{"compound": "RuBrCl₆", "space_group": "C2/c", "method": "r2SCAN+rVV10", "Néel temperature TN [K]": 32, "molecular-field ordering temperature [K]": 47, "paramagnetic Curie temperature θp [K]": -46, "energy width of the spin-wave spectrum [meV]": 8.1, "maximum magnon velocity [km s⁻¹]": 5.9, "smallest spin wave velocity [km s⁻¹]": 2.4}
{"compound": "Ca2CuFeO3S", "space_group": "P4/nmm", "method": "DFT-r2SCAN", "Néel temperature TN [K]": 459, "molecular-field ordering temperature [K]": 1080, "paramagnetic Curie temperature θp [K]": -1120, "energy width of the spin-wave spectrum [meV]": 120, "maximum magnon velocity [km s⁻¹]": 49}